We ran r2SCAN shifted to the HSE06 gap on tetragonal Cu$_2$FeInSe$_4$ in I$\bar{4}$2m, No. 121 and found that its calculated energy difference ΔE (absorption onset minus band gap) is 0.07 eV, its direct absorption onset at α = 10 μm⁻¹ is 1.55 eV, its direct absorption coefficient at 589 nm is 57 per μm and its photovoltaic efficiency limit of a 0.5 μm film from direct optical transitions is 30.6 %.

We ran r2SCAN on orthorhombic Ho$_3$Tl$_5$ in Cmcm, No. 63 and found that its optical reflectivity R at 450 nm is 57 %, its optical reflectivity R at 550 nm is 59 %, its optical reflectivity R at 633 nm is 62 % and its optical reflectivity R at 650 nm is 63 %.

When CoB (Pnma) is measured, the band gap is 0 eV (a metal, no gap). When orthorhombic cobalt monoboride in Cmcm, No. 63 is calculated with PBEsol, the calculated VBM–CBM gap is 0.0 eV.

We ran r2SCAN+rVV10 on 1T-chromium diselenide and found that its ΔH$_f$ is -0.7 eV per atom.

We ran r2SCAN on Tl2SrNpF8 in Pmmm and found that its ΔE$_{hull}$ is 23 meV per atom, its cohesive energy per atom is 4.82 eV per atom, its density ρ is 6.84 g/cm^3 and its ΔH$_f$ (incl. SOC) is -3.336 eV per atom.

We ran G0W0 from r2SCAN on cubic CoScI in F$\bar{4}$3m, No. 216 and found that its G0W0 electron lifetime at 2 eV is 3.2 fs, its mean free path for inelastic scattering of 2 eV electrons at the G0W0 level is 0.9 nm, its mean free path for inelastic scattering of 5 eV electrons at the G0W0 level is 0.5 nm, its τ$_h$ at 2 eV (G₀W₀) is 7.7 fs and its hole λ$_{inel}$ (2 eV, G₀W₀) is 0.9 nm.

We ran r2SCAN on hexagonal MnNi$_3$Ge$_2$ in P6$_3$/mmc, No. 194 and found that its V$_{zz}$ at the Mn nucleus is -1.61 ×10²¹ V/m², its quadrupole asymmetry parameter for manganese is 0.00, its Mn quadrupolar coupling constant C$_Q$ (absolute value) is 12.8 MHz, its frequency of the uppermost Mn NQR line is 3.84 MHz, its V$_{zz}$ at the Ge nucleus is 10.7 ×10²¹ V/m² and its quadrupole asymmetry parameter for germanium is 0.00.

We ran r2SCAN on rhombohedral CaGa$_2$As$_2$O$_7$ in R32, No. 155 (remark: signs depend on the cell's orientation) and found that its linear electrooptic coefficient r11 (electronic only) is -0.87 pm/V and its linear electrooptic coefficient r41 (electronic only) is 0.00 pm/V.

We ran r2SCAN on Mn5Co in Pmmm and found that its average volume per atom is 10 A^3/atom.

When hexagonal LuRh$_3$B$_2$ in P6/mmm, No. 191 is calculated with r2SCAN, the absorptive part of the interband relative permittivity at 0.5 eV is 61, the absorptive part of the interband relative permittivity at 0.75 eV is 35, the absorptive part of the interband relative permittivity at 1 eV is 29, the absorptive part of the interband relative permittivity at 1.25 eV is 24, the absorptive part of the interband relative permittivity at 1.5 eV is 22 and the absorptive part of the interband relative permittivity at 2 eV is 15.

When electrons in Ba3Al2S6 in C2/c is calculated with HSE06 + SOC, the Seebeck coefficient α for a doping density of 1e+18/cm³ at 600 K is -680 μV K⁻¹, the Seebeck coefficient α for a doping density of 1e+19/cm³ at 600 K is -482 μV K⁻¹, the Seebeck coefficient α for a doping density of 1e+20/cm³ at 600 K is -286 μV K⁻¹ and the Seebeck coefficient α for a doping density of 1e+21/cm³ at 600 K is -107 μV K⁻¹.

We ran r2SCAN on hexagonal Tm$_5$Ge$_3$C in P6$_3$/mcm, No. 193 and found that its V$_{zz}$ at the Ge nucleus is 9.72 ×10²¹ V/m², its quadrupole asymmetry parameter for germanium is 0.20, its Ge quadrupolar coupling constant C$_Q$ (absolute value) is 46.1 MHz, its frequency of the uppermost Ge NQR line is 7.65 MHz, its V$_{zz}$ at the C nucleus is -1.18 ×10²¹ V/m² and its quadrupole asymmetry parameter for carbon is 0.00.